Simulation summary

formula & space group & method & result \\
\hline
elpasolite Cs2NaYF6 & Fm-3m & DFT-PBEsol & cell volume V 727.7 Å³; number of formula units Z 4 \\
B2 ClRb & - & r2SCAN+rVV10 & cell volume V 58.74 Å³; number of formula units Z 1; volume per atom 29.37 Å³ \\
chalcopyrite As2MgSi & - & PET-OMAD-S (machine-learned potential) & cell volume V (16 atoms) 374.0 Å³ \\
HfO6Sr2Zr & P4/mmm & AM05 & cell volume V 139.8 Å³; number of formula units Z 1 \\
K2Se5 & P212121 & r2SCAN+rVV10 & cell volume V 811.7 Å³; number of atoms in the cell 28; volume per atom 28.99 Å³ \\
Ba2Ga3Si & P-6m2 & AM05 & cell volume V 163.1 Å³; number of formula units Z 1; volume per atom 27.18 Å³ \\
C7H9NO2S & P1 & r2SCAN+rVV10 & cell volume V (40 atoms) 375.0 Å³; volume per atom 9.376 Å³ \\
pyrite-type F2Mg & - & DFT-r2SCAN & cell volume V (Z = 4) 118.9 Å³ \\
HfCuRhIn & F-43m & DFT-PBEsol & cell volume V 259.8 Å³; number of formula units Z 4 \\
cubic double perovskite Ba2CaMoO6 & - & r2SCAN+rVV10 & cell volume V (40 atoms) 584.4 Å³; volume per atom 14.61 Å³ \\
NiTa2O6 & P42/mnm & MS2 & cell volume V 202.3 Å³; number of formula units Z 2 \\
MgZnMnO4 & Imma & r2SCAN+U & cell volume V 285.6 Å³; number of atoms in the cell 28 \\
Bi2PtSe2Sn2 & C2/m & r2SCAN+rVV10 & cell volume V (Z = 2) 378.4 Å³; volume per atom 27.03 Å³ \\
AlN3Sc2 & C2/m & DFT (LDA) & cell volume V (Z = 4) 240.5 Å³ \\
hexagonal-diamond Ge & P63/mmc & optB88-vdW & cell volume V 97.54 Å³; number of atoms in the cell 4 \\
AsGa2InSb2 & P3m1 & SevenNet-l3i5 (machine-learned potential) & cell volume V (6 atoms) 179.2 Å³ \\
LaSc3S4 & Pm-3m & WC & cell volume V (Z = 1) 155.9 Å³ \\
As2Si2TaV & P4mm & DFT-r2SCAN & cell volume V (Z = 1) 91.08 Å³ \\
CaLiP7 & P213 & r2SCANh & cell volume V (36 atoms) 861.1 Å³; volume per atom 23.92 Å³ \\
H2Zn & I-42d & DFT-r2SCAN & cell volume V (12 atoms) 143.6 Å³; volume per atom 11.97 Å³ \\
MnO40Sn3Ti16 & P1 & DFT-r2SCAN & cell volume V (60 atoms) 637.8 Å³ \\
SrZn2Ga2 & P4/nmm & PW91 & cell volume V (10 atoms) 209.0 Å³; volume per atom 20.90 Å³ \\
GeNa2Se3 & P21/c & r2SCAN+rVV10 & cell volume V 621.4 Å³; number of formula units Z 4 \\
Ag3Cu2Pd7 & Fmmm & DFT-r2SCAN & cell volume V (Z = 4) 717.6 Å³ \\
ordered Si0.5Ge0.5PBr & C2 & rev-vdW-DF2 & cell volume V (12 atoms) 340.0 Å³ \\
As3InY3 & P4/nmm & DFT-r2SCAN & cell volume V 348.9 Å³; number of atoms in the cell 14 \\
Al2BrCl2I3 & P1 & vdW-DF3-opt1 & cell volume V 239.7 Å³; number of formula units Z 1 \\
Bi4SeTe5 & R-3m & rev-vdW-DF2 & cell volume V (hexagonal axes) 1013 Å³; number of formula units Z 3 \\
AlHfZr & Pm & DFT-PBEsol & cell volume V 120.7 Å³; number of atoms in the cell 6 \\
Pd4Cu3Al2 & P-3m1 & DFT-r2SCAN & cell volume V 120.3 Å³; number of atoms in the cell 9 \\
sphalerite SeZn & - & DFT (LDA) & cell volume V (8 atoms) 171.9 Å³ \\
Ca2F2Li2SeTe & P4mm & DFT-r2SCAN & cell volume V 147.6 Å³; number of atoms in the cell 8 \\